| compound | space group | functional | net magnetic moment [μB per formula unit] |
|---|---|---|---|
| GaSn₃I₃Br₂Cl₄ | P-3, No. 147 | HSE06+D3 | 0.00 |